Calculated properties

r2SCAN+rVV10 gives SrCuBi (P-6m2) a states at Fermi level with spin-orbit coupling of 0.23 per eV per atom. r²SCAN predicts that Sc2Pt2Ge3 (Cmcm) has a states at Fermi level with spin-orbit coupling of 0.32 per eV per atom. r²SCAN predicts that Ba$_{2}$PtSn$_{2}$ (C2/m) has a states at Fermi level with spin-orbit coupling of 0.51 per eV per atom. r²SCAN predicts that CrPt$_{5}$Sb (P4/mmm) has a states at Fermi level with spin-orbit coupling of 0.74 per eV per atom.